| Crystal | Space group | Method | Long-wavelength refractive index (mean over directions) |
|---|---|---|---|
| monoclinic ScInAl2N4 (scandium indium aluminum nitride) | P2/m | DFT (PBEsol) | 2.762 |